DFT results

the RPA on formation and cohesion (on r²SCAN's orbitals) predicts that La3YO6 [R-3, no. 148] has a formation energy by the RPA of -3.67 eV per atom.